DFT results

compound	symmetry	case	theory	remark	result
L21 PrAu2In	-	-	r2SCAN	-	reflectance at 450 nm 42 %; reflectance at 550 nm 67 %; reflectance at 633 nm 76 %; reflectance at 650 nm 77 %
cubic lithium chloride (100) on top of monoclinic hafnium triselenide (001)	-	-	r2SCAN+rVV10 with HSE06 band edges	-	valence band offset Ev(LiCl) − Ev(HfSe3) -2.01 eV; conduction band offset Ec(LiCl) − Ec(HfSe3) 5.05 eV
TaW3	P2/m	-	r2SCAN	-	B0 292 GPa
LiZrPdAl	F-43m	-	r2SCAN shifted to the HSE06 gap	-	589 nm absorption coefficient due to k-conserving transitions 64 per μm; maximum theoretical PV efficiency for a 0.5-micrometer-thick absorber (direct absorption only) 21.9 %
Rb2OsBr4F2	C2/m	Os-189 Moessbauer spectrometry	r2SCAN+rVV10	-	Os Mössbauer isomer shift with respect to the ¹⁸⁹Ir source 0.94 mm/s
HfFeIrGa	F-43m	-	r2SCAN	without LO-TO splitting	highest phonon wavenumber at q = 0 (without LO–TO splitting) 221 cm⁻¹
BaAg2RuCl8	P-1	-	r2SCAN+rVV10	-	VB1–VB2 splitting in the spin channel of the VBM 0.00 eV
β-LiAlO2	-	-	r2SCAN+D3(BJ)	-	calculated band gap 5.83 eV
BaVO3Cl	Pnma	-	r2SCAN	-	B0 58 GPa
Ruddlesden–Popper NaPrTiO4	-	-	r2SCAN	-	specific heat cv at 298 K 0.507 J/g·K
Ca2FeRh2	Immm	-	r2SCAN	-	Vzz at the Ca nucleus -3.06 ×10²¹ V/m²; electric field gradient asymmetry η at the calcium nucleus 0.51; absolute value of the nuclear quadrupole coupling constant of calcium 3.02 MHz; frequency of the uppermost Ca NQR line 0.629 MHz; Vzz at the Fe nucleus -3.62 ×10²¹ V/m²; electric field gradient asymmetry η at the iron nucleus 0.77
RbMgNiF6	Imma	-	r2SCAN+U	-	formation energy from the elements -2.84 eV/atom
φ-AgIn2	I4/mcm	Ru substituting for In, 6.25% Ru	WC	-	density of states N(E) averaged over approximately EF ± 0.4 eV 0.432 states/eV per atom
AgBiSnTe3	P21/m	-	r2SCAN+rVV10	has imaginary modes; without LO-TO splitting	highest phonon wavenumber at q = 0 (without LO–TO splitting) 137 cm⁻¹
C14H26NiO6	P-1	-	r2SCAN+rVV10	-	DOS effective mass md* of the conduction band 13 mₑ; CB effective density of states at 300 K 1.2e+21 per cm³; gap to the next-higher conduction band in the same spin channel 0.04 eV; energy of the opposite-spin conduction band minimum above the CBM 0.00 eV; effective mass of a hole (m*h) 28 mₑ; hole density-of-states effective mass 8.5 mₑ
orthorhombic germanium selenide (100) with a cubic Laves phase LuIr2(111) overlayer	-	-	r2SCAN+rVV10 with HSE06 band edges	this method failed a lab check: a barrier's change between two metals on one substrate	Schottky barrier Φn 0.19 eV; Schottky barrier Φp 1.14 eV
Cs2PdF6	Fm-3m	-	r2SCAN	-	band-gap shift per unit pressure -43.4 meV/GPa; calculated ∂Eg/∂(ln V) 0.76 eV; calculated volume deformation potential of the minimum direct band gap 0.33 eV; bulk modulus −V(∂P/∂V) 17.6 GPa
NaYSe2	R-3m	-	r2SCAN+rVV10	-	formation energy relative to the convex hull 0.0 meV atom⁻¹; energy of cohesion 4.71 eV/atom; theoretical density 4.45 g/cc
MgCN2	R-3m	chromium substitutional on magnesium, 1 out of 16	SCAN0	doubtful	calculated largest spacing between adjacent energy levels near the Fermi level 3.649 eV
PbNpBr6	C2/m	-	r2SCAN+rVV10	-	saturation magnetic polarisation Js 0.12 T
ordered CsI0.75Cl0.25	Cmmm	-	r2SCAN+rVV10	-	DOS effective mass md* of the conduction band 0.37 mₑ; CB effective density of states at 300 K 5.6e+18 per cm³; energy offset of the second conduction band from the first 0.20 eV; effective mass of a hole (m*h) 5.5 mₑ; hole density-of-states effective mass 6.3 mₑ; valence band effective density of states Nv at 300 K 4e+20 per cm³
ordered ScVSn0.5Ge0.5	I4mm	-	r2SCAN	-	maximum on-site magnetic moment 2.01 μ_B; saturation magnetic polarisation Js 0.00 T; Fermi-level spin polarization magnitude 0.00 %; energy of the lowest non-ferromagnetic order relative to the ferromagnetic state -243 meV per magnetic atom
epsilon-Ag3Sn	-	-0.75% axial strain in the [010] direction	HSE06	-	strain energy per atom 0.267 meV atom⁻¹; uniaxial stress σ (positive in tension) -0.654 GPa
Ba2Sr2P2O	I4/mmm	+1% (001) biaxial strain	HSE06	-	lowest q = 0 optical phonon frequency ν_opt (minus sign if imaginary) 50.31 cm⁻¹